GGA-PBE gives PbI2 in Fd-3m a net magnetic moment of 0.00 μB per formula unit. r²SCAN predicts that Sc2O2Se in P63/mmc has a total spin moment of 0.00 μB per formula unit.